Crystal  Symmetry  System  Theory  Electron-phonon coupling λ
V5B6  Cmmm  -  linear response in r2SCAN  0.24
Nb2Ti2AlN5  I4/mmm, #139  spin-orbit: if heavy  linear response in r2SCAN  1.19
Ho2NiSi  Amm2  -  linear response in PBEsol  0.40